DFT results

Within r2SCAN+rVV10, the Hg4TeS3 (120) surface in Pmn21 (remark: perhaps lowered by a distortion) is found to have a surface energy per unit area of 0.27 J m-2.